DFT results

Within HSE12, HfNiAgAl (F-43m) is found to have a unit cell volume (Z = 4) of 250.7 Å³ and a volume per atom of 15.67 Å³.

rhombohedral BiInTe₂ (R3̄m) was studied in rev-vdW-DF2, where its unit cell volume (hexagonal axes, Z = 3) equals 403.1 Å³.

monoclinic CuMgNiCoSe₄ (P2₁/m) was studied in r2SCAN+rVV10, where its unit cell volume (32 atoms) equals 563.8 Å³.

Within HSE06 hybrid DFT, rhombohedral silver bismuth telluride (R3̄m) is found to have a unit cell volume (hexagonal axes, Z = 3) of 353.5 Å³ and a volume per atom of 29.46 Å³.

B2 PdAl was studied in MS2, where its unit cell volume (Z = 1) equals 28.24 Å³.

Within r2SCAN meta-GGA, pyrochlore Tb₂Zr₂O₇ is found to have a unit cell volume (Z = 8) of 1162 Å³.

Within vdW-DF-cx, hexagonal Sc₂AlAs₃ (P6̄m2) is found to have a unit cell volume (Z = 1) of 121.1 Å³ and a volume per atom of 20.18 Å³.

anti-CdI2-type dititanium oxide (P3̄m1) was studied in optB86b-vdW, where its unit cell volume (3 atoms) equals 36.15 Å³.

orthorhombic SnSiO₄ (Cmmm) was studied in DFT-LDA, where its unit cell volume equals 116.3 Å³ and its number of atoms in the cell equals 12.

orthorhombic Ba₄GaON₃ (Pbca) was studied in r2SCAN meta-GGA, where its unit cell volume (Z = 8) equals 1531 Å³ and its volume per atom equals 21.27 Å³.

cubic HfPtRhIn (F4̄3m) was studied in HSE06 hybrid DFT, where its unit cell volume (16 atoms) equals 275.8 Å³.

VMnGaC (P-3m1) was studied in DFT-LDA, where its unit cell volume (Z = 2) equals 86.98 Å³.

Mg2PbSnS4 (P2/m) was studied in PET-OMat-S (machine-learned potential), where its unit cell volume (Z = 1) equals 175.5 Å³.

tetragonal KLiFe₂P₂ (P4mm) was studied in r2SCAN meta-GGA, where its unit cell volume equals 114.1 Å³, its number of atoms in the cell equals 6 and its volume per atom equals 19.02 Å³.

orthorhombic La₄N₂O₃ (Pnnm) was studied in SevenNet-l3i5 (machine-learned potential), where its unit cell volume (Z = 2) equals 317.9 Å³.

Within r2SCAN+rVV10, trigonal Rb₂TiSb₂S₆ (P3̄) is found to have a unit cell volume of 297.1 Å³ and a number of formula units Z of 1.

HgS (R3m) was studied in DFT (PBEsol), where its unit cell volume (hexagonal axes, 30 atoms) equals 761.0 Å³.

Within DFT (PBEsol), tetragonal HfRu₂Sb₂ (I4/mmm) is found to have a unit cell volume (10 atoms) of 194.5 Å³ and a volume per atom of 19.45 Å³.

hexagonal BaPb₃O₄ (P6̄2c) was studied in r2SCAN+rVV10, where its unit cell volume equals 325.9 Å³ and its number of formula units Z equals 2.

orthorhombic TiAl₂ (Cmmm) was studied in MEAM (force field), where its unit cell volume (Z = 4) equals 197.8 Å³.

demicheleite-(Br) (BiSBr) (Pnma) was studied in r2SCAN+rVV10, where its unit cell volume (12 atoms) equals 328.4 Å³.

Ge3N4 (I-43d) was studied in DFT (PBEsol), where its unit cell volume (28 atoms) equals 319.7 Å³.

BaPbTi2O6 (Pmm2) was studied in MACE-MPA-0+D3(BJ) (machine-learned potential), where its unit cell volume (Z = 1) equals 128.8 Å³.

orthorhombic Sn₂C₃ (Imm2) was studied in r2SCAN+rVV10, where its unit cell volume (20 atoms) equals 270.5 Å³ and its volume per atom equals 13.52 Å³.